Computed values

According to PBEsol, harmonic, LaRe4Ge2 (space group Cmmm, No. 65) (element: Ge) has a ratio of the lowest phonon gap's upper edge to its lower (1 if there is no gap) by PBEsol of 1, a zero-point energy by PBEsol of 29.5 meV per atom, a vibrational entropy at 298 K by PBEsol of 238.7 J/(mol K), a mean frequency of Ge's vibrations by PBEsol of 194 cm⁻¹, a mean force constant of Ge by PBEsol of 171 N/m and a root-mean-square displacement of Ge along one axis at 0 K by PBEsol of 0.0363 Å.
At the PET-MAD corrected by r2SCAN, by thermodynamic integration level, Zr5SiSb3 (space group P6_3/mcm, No. 193) shows a melting point of 2126 K, a heat of fusion by a potential corrected by DFT of 304.2 kJ/mol and a change of volume on melting by a potential corrected by DFT of 11.1 %.
According to DFT (PBEsol), CaSr2Bi2 (space group P-3m1) has a lowest optical phonon at the zone centre (negative if imaginary) of 54.48 cm⁻¹, a mean linear thermal expansion coefficient at 300 K of 18.42 10⁻⁶/K, a thermal expansion coefficient across the c axis at 300 K of 14.47 10⁻⁶/K, a thermal expansion coefficient along the c axis at 300 K of 26.31 10⁻⁶/K, a mean Grüneisen parameter at 300 K of 1.542 and a heat capacity at constant pressure at 300 K of 125.60 J/(mol K).
According to r2SCAN+rVV10, harmonic, Fr2Ba2AsP (space group P4mm, No. 99) (element: Ba) has a ratio of the lowest phonon gap's upper edge to its lower (1 if there is no gap) by r2SCAN of 1.14, a zero-point energy by r2SCAN of 15.4 meV per atom, a vibrational entropy at 298 K by r2SCAN of 328.2 J/(mol K), a harmonic heat capacity at 298 K by r2SCAN of 147.0 J/(mol K) and a mean frequency of Ba's vibrations by r2SCAN of 79 cm⁻¹.